Task: estimate the PBEsol result for HfZr2Au in P4/mmm.
Answer: volume of the conventional unit cell (4 atoms) 82.29 Å³

Q: What does r2SCAN+rVV10 give for tetragonal SbVO$_4$ in I4$_1$/a?
A: The conventional cell volume (24 atoms) is 284.9 Å³.

Task: estimate the B3LYP result for MgB2Se4 in I4/m.
Answer: volume of the unit cell (Z = 2) 310.5 Å³ and volume per atom 22.18 Å³

Q: What does PET-OMat-S+D3(BJ) (machine-learned potential) give for monoclinic C$_6$H$_6$IN in P2$_1$/m?
A: The cell volume (Z = 2) is 331.8 Å³ and the volume per atom is 11.85 Å³.

Q: What does PBE give for MnNiSeTe in P3m1 (remark: doubtful)?
A: The unit cell volume is 75.39 Å³ and the number of formula units Z is 1.

Task: estimate the r2SCAN+rVV10 result for alpha-thorium tetrachloride.
Answer: cell volume 527.8 Å³ and number of atoms in the cell 20

Q: What does PBE give for orthorhombic CoNiGeSi in Pmn2$_1$?
A: The unit-cell volume (Z = 2) is 101.9 Å³.

Q: What does r2SCAN give for orthorhombic YCu$_6$In$_6$ in Immm?
A: The volume of the conventional unit cell is 452.9 Å³, the number of formula units Z is 2 and the volume per atom is 17.42 Å³.

Task: estimate the r2SCAN+D3(BJ) result for cubic lanthanum aluminate in Pm$\bar{3}$m.
Answer: unit-cell volume (5 atoms) 54.10 Å³

Q: What does r2SCAN+rVV10 give for monoclinic Hf$_2$SSe$_3$ in Pm?
A: The unit cell volume is 147.2 Å³ and the number of formula units Z is 1.

Task: estimate the r2SCAN result for monoclinic Li$_2$Pb(OH)$_6$ in P2$_1$/c.
Answer: cell volume V (30 atoms) 267.9 Å³

Task: estimate the AM05 result for tetragonal Ba$_2$IrZnN in P4/mmm.
Answer: unit cell volume 122.9 Å³ and number of formula units Z 1

Q: What does HSE12s give for monoclinic ZnCd$_2$HgS$_3$Se in Pm?
A: The cell volume (8 atoms) is 199.2 Å³ and the volume per atom is 24.90 Å³.

Task: estimate the HSE06 result for monoclinic Cu$_2$ZrS$_3$ in C2/m.
Answer: cell volume V (24 atoms) 461.2 Å³ and volume per atom 19.21 Å³

Task: estimate the PBEsol result for tetragonal Ti$_3$VC$_2$N$_2$ in P4mm.
Answer: conventional cell volume 74.47 Å³, number of formula units Z 1 and volume per atom 9.309 Å³

Q: What does r2SCAN+rVV10 give for NdCo₄B₄ in #86?
A: The volume of the unit cell (Z = 2) is 184.3 Å³.

Task: estimate the PBEsol result for tetragonal Ba$_2$ZrSnO$_6$ in P4/mmm.
Answer: unit-cell volume (Z = 1) 144.3 Å³

Q: What does LDA give for IrRh in Pmmn?
A: The unit cell volume is 53.98 Å³ and the number of formula units Z is 2.

Q: What does r2SCAN+rVV10 give for NaIn3P2Te2 in P-4m2?
A: The volume of the conventional unit cell is 247.5 Å³, the number of formula units Z is 1 and the volume per atom is 30.94 Å³.

Q: What does r2SCAN+rVV10 give for CsGa3I8 in C2/m?
A: The unit cell volume is 1085 Å³ and the number of formula units Z is 2.

Task: estimate the HSEsol result for MgBe2F6 in C2/c.
Answer: unit cell volume (36 atoms) 465.1 Å³

Q: What does r2SCAN give for Ga5PSb4 in P4/mmm?
A: The unit cell volume is 217.4 Å³, the number of formula units Z is 1 and the volume per atom is 21.74 Å³.

Q: What does PET-OMAD-S (machine-learned potential) give for InB4PSb2As2 in P1?
A: The unit cell volume (Z = 1) is 169.1 Å³.

Q: What does PBEsol give for monoclinic ZrSi$_3$O$_8$ in P2/m?
A: The cell volume V (12 atoms) is 108.8 Å³.

Task: estimate the LDA result for orthorhombic ordered Mg$_{0.75}$Cd$_{0.25}$O in Pmmm.
Answer: volume of the conventional unit cell (8 atoms) 80.51 Å³

Q: What does PBE give for monoclinic Pt$_3$Hg$_3$In$_2$ in Pm?
A: The conventional cell volume (Z = 1) is 171.5 Å³.

Q: What does MACE-MPA-0 (machine-learned potential) give for Pb2Sn4S3Se3 in P-3m1?
A: The volume of the conventional unit cell (12 atoms) is 326.4 Å³.

Q: What does CHGNet 0.3.0 (machine-learned potential) give for Cu3O4 in Fd-3m?
A: The volume of the conventional unit cell (Z = 8) is 574.5 Å³.

Q: What does EAM (force field) give for cubic Cu$_7$Ni in Fm$\bar{3}$m?
A: The volume of the conventional unit cell is 374.9 Å³, the number of formula units Z is 4 and the volume per atom is 11.72 Å³.

Task: estimate the PBEsol result for B2 ruthenium monosilicide.
Answer: cell volume 24.66 Å³ and number of formula units Z 1

Task: estimate the r2SCAN+D3(BJ) result for monoclinic Ti$_2$Pt$_2$S$_6$TeSe in Cm.
Answer: unit cell volume 489.9 Å³, number of formula units Z 2 and volume per atom 20.41 Å³

Task: estimate the HSE06 result for monoclinic AgBi$_3$O$_6$ in P2/m.
Answer: cell volume V (Z = 1) 153.7 Å³ and volume per atom 15.37 Å³